First-principles data

Compound; Space group; Method; Electron effective mass along the b axis [mₑ]; CB effective mass me* at 14° from the a* direction [mₑ]; Electron mass 14° off the c-axis [mₑ]
AcPbO2F; P21/m, No. 11; DFT (r2SCAN); 0.65; 0.67; 1.7